Simulation summary

When Ga2ZnTi in P4/mmm is calculated with RPA on RPBE's orbitals, for r2SCAN+rVV10's lowest face, the surface energy by the RPA is 1.39 J/m².